DFT results

According to r²SCAN, the 57Fe nuclear gamma resonance (NGR) spectrum of NdFe4P12 (Im-3) has a chemical isomer shift of Fe relative to metallic α-iron of 0.02 mm/s, a quadrupole splitting (QS) at the Fe site of 0.48 mm/s, a Fe-site V_zz of 2.89 ×10²¹ V/m² and an iron electric field gradient (EFG) asymmetry parameter of 0.00.